Calculated properties

Ba<sub>3</sub>InSn<sub>8</sub> in P3m1
functional: r²SCAN
unit cell volume: 382.6 Å³
number of formula units Z: 1

AlCu in Cmmm
functional: EAM (force field)
unit cell volume (Z = 6): 200.0 Å³
volume per atom: 16.67 Å³

HgMgTe<sub>2</sub> in P6<sub>3</sub>mc
functional: GGA-PBE
unit cell volume: 285.1 Å³
number of formula units Z: 2

Pb4Rh2Au2CN in I4/mmm
functional: WC
unit cell volume: 408.4 Å³
number of formula units Z: 2